Calculated properties

ZrNb2WP4 (Pmm2)
functional: r2SCAN meta-GGA
density ρ: 7.510 g/cm^3
average nearest-neighbor distance: 2.532 Å
a-axis lattice constant: 3.340 Å
unit-cell edge length b: 3.341 Å
cell parameter along the c axis: 11.59 Å
mean distance d_avg of the 6 nearest atoms from the Zr site: 2.619 Å

strontium silver zirconium sulfide (Sr2Ag2ZrS5) (C2/m), mobile holes (h⁺)
functional: r²SCAN with spin–orbit coupling
remark: The undoped crystal's own electrons and holes change the coefficient by 10 μV/K or more up to 10¹⁸ per cm³ at 600 K and up to 10¹⁹ at 900 K, and the second set's often at heavier doping and lower temperature too. Those values, of which some even have their sign reversed, hang on the gap, and on giving electrons and holes the same relaxation time. r2SCAN usually makes a gap too narrow. HSE06 gives these bands a gap of 1.16 eV
S at carrier concentration 1e+18 cm⁻³ and T = 600 K: 505 μV/K
S at carrier concentration 1e+19 cm⁻³ and T = 600 K: 357 μV/K
S at carrier concentration 1e+20 cm⁻³ and T = 600 K: 176 μV/K
S at carrier concentration 1e+21 cm⁻³ and T = 600 K: 63 μV/K

GdYCu2O2Te2 (P4mm)
functional: r2SCAN meta-GGA
largest local spin moment inside an integration sphere: 6.85 μB

MoRu4Ga3 intermetallic (I4/mmm)
functional: r2SCAN meta-GGA
magnetization M: 0.00 μB per atom

Sr3Rh7Zn2 intermetallic (R-3m)
functional: r2SCAN meta-GGA
electronic DOS at the Fermi energy: 0.75 per eV per atom

barium cuprate (BaCuO2) (Cmcm)
functional: r2SCAN meta-GGA
Cu–O nearest-neighbor distance: 1.87 Å
Ba–O nearest-neighbor distance: 2.66 Å

orthorhombic Ca3AsN
functional: r²SCAN with spin–orbit coupling
thermopower S (undoped, a direction, 900 K): -55 μV/K
undoped b-axis Seebeck coefficient at 900 K: -181 μV/K
intrinsic Seebeck coefficient along the c axis at 600 K: -60 μV/K
intrinsic Seebeck coefficient along the c axis at 900 K: -72 μV/K

rubidium calcium cadmium chloride (Rb4CaCd3Cl12) (Im-3m)
functional: r²SCAN+rVV10
formation energy from the elements: -2.01 eV atom⁻¹

Fe2CoPt intermetallic (I-4m2), (100) facet, 7.2 Å thick
functional: HISS
computed energy gap: 0.00 eV

lanthanum yttrium sulfide (LaYS4) (P21), (100) facet, against: TiO2
functional: HSE06, with the vacuum from r²SCAN+rVV10
surface ionization energy I from DFT-HSE06: 5.93 eV
surface HSE06 electron affinity: 4.88 eV

L12 LuAl3 (Pm-3m)
functional: r2SCAN meta-GGA
square root of the Fermi-surface average of v_F²: 10.17 10⁵ m/s
a-axis plasma frequency: 6.31 eV
ωp (E ∥ b): 6.31 eV
ωp (E ∥ c): 6.31 eV

La3Cr2CmV2O12 (Pmm2)
functional: r²SCAN+U
number of electrons in occupied 5d states per La atom: 1.1
centroid of the occupied La 5d PDOS (E_VBM = 0): -4.88 eV
number of electrons in occupied 4f states per La atom: 0.2
centroid of the occupied La 4f PDOS (E_VBM = 0): -3.63 eV
number of electrons in occupied 3d states per Cr atom: 4.1
centroid of the occupied Cr 3d PDOS (E_VBM = 0): -3.45 eV